At the TM level, HfCo8 [I4/mmm] (spins alternating (001) planes) (remark: doubtful: it includes the strain energy of another functional's geometry) shows an energy relative to the ferromagnetically initialized state of 189.4 meV per Co atom.
At the HSE06 level, Co₃Si [Pm3̄m] (NM calculation) (remark: doubtful: it includes the strain energy of another functional's geometry) shows an energy relative to the ferromagnetically initialized state of 629.9 meV per Co atom.